{"compound": "Nb6TaSb", "space_group": "Pm-3", "method": "DFT (r2SCAN)", "ε2^inter(0.5 eV)": 135, "ε2^inter(0.75 eV)": 102, "ε2^inter(1 eV)": 70, "ε2^inter(1.25 eV)": 61, "ε2^inter(1.5 eV)": 41, "ε2^inter(2 eV)": 27}
{"compound": "Ir4ScLa2As3", "space_group": "P-4m2", "method": "DFT (r2SCAN)", "ε2^inter(3 eV)": 18, "ε2^inter(5 eV)": 11}
{"compound": "SnGa6In8", "space_group": "R-3", "method": "DFT (r2SCAN)", "ε2^inter(0.5 eV)": 214, "ε2^inter(0.75 eV)": 134, "ε2^inter(1 eV)": 95, "ε2^inter(1.25 eV)": 64, "ε2^inter(1.5 eV)": 47, "ε2^inter(2 eV)": 23}
{"compound": "SrAu4In5", "space_group": "C2/m", "method": "DFT (r2SCAN)", "ε2^inter(0.5 eV)": 73, "ε2^inter(0.75 eV)": 59, "ε2^inter(1 eV)": 44, "ε2^inter(1.25 eV)": 36, "ε2^inter(1.5 eV)": 32, "ε2^inter(2 eV)": 22}